| Compound | Symmetry | Method | Cell volume V (26 atoms) [Å³] | Volume per atom [Å³] |
|---|---|---|---|---|
| CsScTe3O8 | P-1 | r²SCAN | 472.9 | 18.19 |